{"compound": "Mg2ScPd", "space_group": "Cmcm, No. 63", "system": "Ti at the Sc position (TiSc), 1/6 substitution", "method": "MS-PBEl", "electronic density of states near the Fermi level (within about 0.4 eV) [states/eV per atom]": 0.690}
{"compound": "IrCo5Ni", "space_group": "Cmmm, No. 65", "method": "DFT (PBEsol)", "electronic density of states near the Fermi level (within about 0.4 eV) [states/eV per atom]": 1.259, "spin polarization P close to the Fermi level [%]": -35.17, "highest spin magnetic moment among all atomic sites [Bohr magnetons]": 1.687}
{"compound": "Cu3SbS4", "space_group": "P-43m, No. 215", "system": "Zn at the Cu position (ZnCu), 1/12 substitution", "method": "vdW-DF2", "electronic density of states near the Fermi level (within about 0.4 eV) [states/eV per atom]": 0.297}
{"compound": "NbW2Mo5", "space_group": "I4/mmm", "system": "neutral W vacancy, 32-atom cell", "method": "HSE12", "electronic density of states near the Fermi level (within about 0.4 eV) [states/eV per atom]": 0.441}
{"compound": "Ti2CoAl3", "space_group": "P4/mmm, No. 123", "method": "r²SCAN+rVV10", "electronic density of states near the Fermi level (within about 0.4 eV) [states/eV per atom]": 0.688}
{"compound": "Lu6SeS12", "space_group": "R-3, No. 148", "method": "r2SCAN meta-GGA", "remark": "doubtful", "electronic density of states near the Fermi level (within about 0.4 eV) [states/eV per atom]": 0.123}
{"compound": "ThSi2-type yttrium disilicide", "system": "Cd at the Si position (CdSi), 1/20 substitution", "method": "r²SCAN+D3(BJ)-ATM", "electronic density of states near the Fermi level (within about 0.4 eV) [states/eV per atom]": 0.388}
{"compound": "TaNbN2", "space_group": "P3m1", "system": "Sn substituting for Nb (site 1 of 4), 25% Sn", "method": "DFT (PBEsol)", "electronic density of states near the Fermi level (within about 0.4 eV) [states/eV per atom]": 0.340}
{"compound": "Co3PtAl4", "space_group": "P4/mmm, No. 123", "system": "Si at the Al position (SiAl), 1/16 substitution", "method": "DFT (PBEsol)", "electronic density of states near the Fermi level (within about 0.4 eV) [states/eV per atom]": 0.484}
{"compound": "NbPd6Cu", "space_group": "P4/mmm, No. 123", "system": "neutral Cu-on-Nb antisite defect (CuNb), 32-atom simulation cell", "method": "r²SCAN+D3(BJ)", "electronic density of states near the Fermi level (within about 0.4 eV) [states/eV per atom]": 0.826}
{"compound": "Nb3VAs4Te4", "space_group": "C2, No. 5", "system": "at 4 gigapascals", "method": "r2SCAN meta-GGA", "electronic density of states near the Fermi level (within about 0.4 eV) [states/eV per atom]": 0.475, "spin polarization P close to the Fermi level [%]": 28.49, "highest spin magnetic moment among all atomic sites [Bohr magnetons]": 1.937}
{"compound": "Ti2Pt9Ge", "space_group": "P4/mmm, No. 123", "system": "Au at the Pt position (AuPt) (site 1 of 4), 1/18 substitution", "method": "HSEsol", "electronic density of states near the Fermi level (within about 0.4 eV) [states/eV per atom]": 0.311}